Crystal, Symmetry, Functional, Remark, Result
MgSiO3, C2/m, optB88-vdW, -, cell volume V (20 atoms) 204.8 Å³
CdSnO2, "P4mm, No. 99", PBE+D3(BJ), doubtful, cell volume V 68.11 Å³; number of formula units Z 1; volume per atom 17.03 Å³